First-principles data

## PtAu₂ (space group C2/m)
HSE06 results
volume of the conventional unit cell: 200.1 Å³
number of formula units Z: 4
volume per atom: 16.68 Å³

## BaPb2 (space group Pnma)
HSE06 results
volume of the conventional unit cell (24 atoms): 929.9 Å³

## SiGe (space group Ama2)
LDA results
volume of the conventional unit cell: 329.7 Å³
number of formula units Z: 8
volume per atom: 20.61 Å³

## Zr2Ir5Sn (space group Pbam)
r2SCAN results
volume of the conventional unit cell: 260.2 Å³
number of atoms in the cell: 16

## Ti₂N₂Te (space group P-3m1)
r2SCAN results
volume of the conventional unit cell: 71.53 Å³
number of atoms in the cell: 5

## 3R-NbS2 (space group R3m)
LDA results
volume of the conventional unit cell (hexagonal axes, Z = 3): 163.0 Å³

## Fe₃Cd (space group Pm-3n)
PET-OMat-S (machine-learned potential) results
volume of the conventional unit cell: 112.2 Å³
number of atoms in the cell: 8

## Sr2ReTcO6 (space group P21/c)
r2SCAN results
volume of the conventional unit cell: 248.6 Å³
number of atoms in the cell: 20
volume per atom: 12.43 Å³

## Be₂SeS (space group Cmmm)
r2SCAN results
volume of the conventional unit cell: 264.0 Å³
number of formula units Z: 4

## Al4Zr4Te3Se (space group I4mm)
r2SCAN results
volume of the conventional unit cell (24 atoms): 541.4 Å³
volume per atom: 22.56 Å³

## C₃Si₅ (space group Cm)
PBEsol results
volume of the conventional unit cell: 198.7 Å³
number of atoms in the cell: 16

## fluorite-type PdH₂
r2SCAN results
volume of the conventional unit cell (12 atoms): 87.84 Å³